Computed values

- CdZn₃Se₄ (cadmium zinc selenide) [P4̄3m]: r²SCAN αV/3 at 100 K 3.9 ×10⁻⁶ K⁻¹, αV/3 at 200 K 6.8 ×10⁻⁶ K⁻¹, αV/3 at 300 K 7.5 ×10⁻⁶ K⁻¹, αV/3 at 400 K 7.8 ×10⁻⁶ K⁻¹, αV/3 at 500 K 7.9 ×10⁻⁶ K⁻¹, αV/3 at 700 K 8.1 ×10⁻⁶ K⁻¹